Simulation summary

Calculations on α-CoSO$_4$ with r²SCAN yield a conventional cell volume of 266.4 Å³, a number of formula units Z of 4 and a volume per atom of 11.10 Å³.
Calculations on GeSc$_2$Se$_2$Te$_2$ (I$\bar{4}$m2) with SevenNet-0 (machine-learned potential) yield a cell volume V of 375.0 Å³ and a number of atoms in the cell of 14.
Calculations on FeO (Immm) with r²SCAN+U yield a unit cell volume of 40.84 Å³ and a number of atoms in the cell of 4.
Calculations on In$_6$N$_5$As (P31m) with PET-OMat-S (machine-learned potential) yield a unit-cell volume of 214.1 Å³ and a number of atoms in the cell of 12.
Calculations on CaSb$_2$ (P2$_1$/m) with PBE yield a volume of the unit cell of 172.7 Å³ and a number of formula units Z of 2.
Calculations on SnSiGe2 (R3m) with SevenNet-0 (machine-learned potential) yield a unit cell volume (hexagonal axes) of 306.4 Å³ and a number of formula units Z of 3.
With PBE, we obtain for VAl3N (Pm-3m) a unit cell volume of 65.03 Å³, a number of atoms in the cell of 5 and a volume per atom of 13.01 Å³.
Calculations on W2Mo2S7Se (P3m1) with GFN1-xTB (tight binding) (remark: doubtful: it relaxed to a cell whose proportions differ from the given one's by over 8%) yield a unit-cell volume of 210.2 Å³ and a number of atoms in the cell of 12.
Calculations on cubic CsPbF$_3$ with PET-MAD-S 1.6 (machine-learned potential) yield a conventional cell volume of 112.7 Å³ and a number of formula units Z of 1.
Calculations on MgCd$_3$Se$_4$ (P$\bar{4}$3m) with r²SCAN yield a unit-cell volume of 225.5 Å³ and a number of formula units Z of 1.
Calculations on La2Cu4GeSb3 (P-4m2) with r²SCAN yield a unit-cell volume (Z = 1) of 209.4 Å³ and a volume per atom of 20.94 Å³.
Calculations on YZr3 (P63/mmc) with r²SCAN yield a unit cell volume (8 atoms) of 203.0 Å³.
Calculations on Cs$_2$TlCl$_5$ (Pnma) with r²SCAN+rVV10 yield a conventional cell volume of 1024 Å³ and a number of formula units Z of 4.
Calculations on YGa$_3$Al$_4$N$_8$ (Pm) with PBEsol yield a unit cell volume (Z = 1) of 186.0 Å³.
With r²SCAN, we obtain for Ca2AuPb (P4/mmm) a unit-cell volume of 105.7 Å³ and a number of atoms in the cell of 4.
Calculations on Ta$_2$Se$_5$ (P2$_1$/m) with r²SCAN+rVV10 yield a conventional cell volume of 1287 Å³ and a number of formula units Z of 8.
Calculations on Ca$_4$PtO$_6$ (R$\bar{3}$c) with r²SCAN yield a unit cell volume (hexagonal axes, 66 atoms) of 842.8 Å³.
Calculations on CaY$_5$As$_6$ (C2/m) with r²SCAN+rVV10 yield a unit cell volume of 593.3 Å³ and a number of atoms in the cell of 24.
Calculations on TiMn2 (P63/mmc) with AM05 yield a unit cell volume (12 atoms) of 145.8 Å³.
With PBEsol, we obtain for Pd$_2$SiGe (Pmc2$_1$) a unit cell volume of 123.0 Å³, a number of formula units Z of 2 and a volume per atom of 15.37 Å³.
With r²SCAN, we obtain for RbSrSiO$_3$(OH) (P2$_1$) a conventional cell volume of 230.7 Å³ and a number of formula units Z of 2.
Calculations on Ca$_4$YTe$_5$ (I4/mmm) with r²SCAN+rVV10 yield a cell volume V (Z = 2) of 621.6 Å³.
With r²SCAN, we obtain for SrLaRh$_2$O$_6$ (Pmn2$_1$) a unit cell volume of 246.4 Å³ and a number of formula units Z of 2.
Calculations on In2Ge2O7 (Fd-3m) with r²SCAN yield a unit cell volume (Z = 8) of 923.1 Å³ and a volume per atom of 10.49 Å³.
Calculations on Au$_2$O$_3$ (Fdd2) with PBEsol0 yield a unit cell volume (40 atoms) of 510.8 Å³.
Calculations on Al<sub>2</sub>GaInO<sub>6</sub> (#146) with SevenNet-l3i5 (machine-learned potential) yield a volume of the conventional unit cell (hexagonal axes) of 300.3 Å³ and a number of formula units Z of 3.
With r²SCAN+rVV10, we obtain for Al3Si4Sb3 (Pm) a unit cell volume (80 atoms) of 2038 Å³ and a volume per atom of 25.47 Å³.
With PBEsol, we obtain for Mg$_6$La$_4$CdAg (Fmm2) a conventional cell volume (Z = 4) of 1258 Å³ and a volume per atom of 26.20 Å³.
Calculations on SiO$_2$ (Cmc2$_1$) with r²SCAN yield a cell volume of 1227 Å³, a number of formula units Z of 24 and a volume per atom of 17.04 Å³.
Calculations on Sr3VSnO7 (I4mm) with PBE+U yield a conventional cell volume (24 atoms) of 335.0 Å³.
Calculations on Mn$_3$Co$_2$ (R$\bar{3}$m) with OFR2 yield a volume of the unit cell (hexagonal axes) of 160.7 Å³ and a number of formula units Z of 3.
With PBE, we obtain for CuP$_2$ (P2$_1$/c) a volume of the conventional unit cell of 197.3 Å³, a number of atoms in the cell of 12 and a volume per atom of 16.44 Å³.